DFT results

AgMgNiCl6 (C2/c, monoclinic)
functional: r²SCAN+U
saturation magnetisation μ_0M_s: 0.060 T
spin polarization at the Fermi level: 96 %

Sc5Si4 (Pnma, orthorhombic)
functional: r2SCAN
saturation magnetisation μ_0M_s: 0.090 T
spin polarization at the Fermi level: 27 %